Within r²SCAN, CuMgLa in C2/m, monoclinic is found to have an elastic stiffness C11 of 60.7 GPa, an elastic stiffness C12 of 42.5 GPa, an elastic stiffness C13 of 22.7 GPa, an elastic stiffness C22 of 69.5 GPa, an elastic stiffness C23 of 37.7 GPa and an elastic stiffness C33 of 83.0 GPa.

Within r²SCAN, lithium hexafluorotantalate in R$\bar{3}$, rhombohedral is found to have an elastic stiffness C11 of 31.4 GPa, an elastic stiffness C12 of -11.9 GPa, an elastic stiffness C13 of 10.5 GPa, an elastic stiffness C33 of 58.6 GPa, an elastic stiffness C44 of 23.6 GPa and an elastic stiffness C14 of -6.8 GPa.

Within r²SCAN, Ag3PO4 in C2/c is found to have an elastic stiffness C46 of 6.6 GPa.

Within r²SCAN, ordered Mg$_{0.5}$Cd$_{0.5}$O in R$\bar{3}$m, rhombohedral is found to have an elastic stiffness C11 of 259 GPa, an elastic stiffness C12 of 96.2 GPa, an elastic stiffness C13 of 97.2 GPa, an elastic stiffness C33 of 293 GPa, an elastic stiffness C44 of 67.4 GPa and an elastic stiffness C14 of -5.5 GPa.

Within r²SCAN, ordered Ba$_{0.5}$Ca$_{0.5}$Ga$_{2}$O$_{4}$ in Imm2, orthorhombic is found to have an elastic stiffness C11 of 147 GPa, an elastic stiffness C12 of 52.0 GPa, an elastic stiffness C13 of 55.1 GPa, an elastic stiffness C22 of 181 GPa, an elastic stiffness C23 of 65.5 GPa and an elastic stiffness C33 of 157 GPa.

Within r²SCAN, LiC$_{2}$HO$_{4}$·H$_{2}$O in P1, triclinic is found to have an elastic stiffness C11 of 38.7 GPa, an elastic stiffness C12 of 30.6 GPa, an elastic stiffness C13 of 14.4 GPa, an elastic stiffness C22 of 107 GPa, an elastic stiffness C23 of 30.2 GPa and an elastic stiffness C33 of 99.1 GPa.

V$_{3}$Ba$_{2}$O$_{9}$ in P2$_{1}$, monoclinic was studied in r²SCAN+U, where its elastic stiffness C11 equals 57.1 GPa, its elastic stiffness C12 equals 51.9 GPa, its elastic stiffness C13 equals 22.2 GPa, its elastic stiffness C22 equals 118 GPa, its elastic stiffness C23 equals 46.4 GPa and its elastic stiffness C33 equals 128 GPa.

Within r²SCAN+U, Co$_{2}$P$_{5}$O$_{16}$ in P2/c, monoclinic is found to have an elastic stiffness C11 of 118 GPa, an elastic stiffness C12 of 26.5 GPa, an elastic stiffness C13 of 5.9 GPa, an elastic stiffness C22 of 115 GPa, an elastic stiffness C23 of 4.9 GPa and an elastic stiffness C33 of 152 GPa.

Within r²SCAN and HSE06, Na$_{3}$GdC$_{3}$O$_{9}$ in Ama2, orthorhombic is found to have an elastic stiffness C44 of 34.5 GPa, an elastic stiffness C55 of 29.2 GPa and an elastic stiffness C66 of 28.4 GPa.

Within r²SCAN, WNiPt3 in C2/c is found to have an elastic stiffness C46 of -35.4 GPa.

Ca2ScAlS5 in Cmc21 was studied in r²SCAN, where its elastic stiffness C44 equals 30.6 GPa, its elastic stiffness C55 equals 35.7 GPa and its elastic stiffness C66 equals 36.1 GPa.

InHg$_{2}$Cl in Cmcm, orthorhombic was studied in r²SCAN+rVV10 (remark: elastically unstable), where its elastic stiffness C11 equals 31.8 GPa, its elastic stiffness C12 equals 19.9 GPa, its elastic stiffness C13 equals 29.0 GPa, its elastic stiffness C22 equals 36.6 GPa, its elastic stiffness C23 equals 22.0 GPa and its elastic stiffness C33 equals 31.1 GPa.

LaNi5P3 in Cmcm was studied in r²SCAN, where its elastic stiffness C11 equals 275 GPa, its elastic stiffness C12 equals 98.3 GPa, its elastic stiffness C13 equals 127 GPa, its elastic stiffness C22 equals 325 GPa, its elastic stiffness C23 equals 115 GPa and its elastic stiffness C33 equals 283 GPa.

Sn$_{2}$MnF$_{6}$ in C2/c, monoclinic was studied in r²SCAN+U, where its elastic stiffness C11 equals 21.3 GPa, its elastic stiffness C12 equals 3.6 GPa, its elastic stiffness C13 equals 2.0 GPa, its elastic stiffness C22 equals 32.4 GPa, its elastic stiffness C23 equals 7.4 GPa and its elastic stiffness C33 equals 26.3 GPa.

Within r²SCAN+U, 2H-BaNiO3 in P63/mmc is found to have an elastic stiffness C11 of 172 GPa, an elastic stiffness C12 of 65.7 GPa, an elastic stiffness C13 of 37.1 GPa, an elastic stiffness C33 of 275 GPa and an elastic stiffness C44 of 6.3 GPa.

Within r²SCAN, AlPd$_{2}$Ca$_{2}$ in C2/c, monoclinic is found to have an elastic stiffness C46 of 4.2 GPa.